First-principles data

According to r²SCAN, with a core hole, orthorhombic K2Na4Te5 (Immm, orthorhombic) (element: Te) has a mean Te 3d5/2 binding energy with a core hole of 572.15 eV.
According to r²SCAN, with a core hole, orthorhombic Na6Te5 (Imm2, orthorhombic) (element: Te) has a mean Te 3d5/2 binding energy with a core hole of 572.12 eV.
At the r²SCAN, with a core hole level, tetragonal BaTe3 (barium tritelluride) (P-42_1m, tetragonal) (element: Te) shows a mean Te 3d5/2 binding energy with a core hole of 572.09 eV and a range of the Te 3d5/2 binding energies over the sites of 1.14 eV.